Simulation summary

* ordered Ba2AsCl0.5I0.5 (P2/m), Br dopant on a Cl site, on 1 of 4 sublattice sites: HSE calculated widest DOS gap near the Fermi level EF 1.803 eV, calculated gap between the highest occupied and lowest unoccupied levels 1.803 eV
* LaMn4O(BO3)3 (Cm), (010) facet, terminated by O over B, from the bulk band edges: r2SCAN+U surface ionization energy 6.71 eV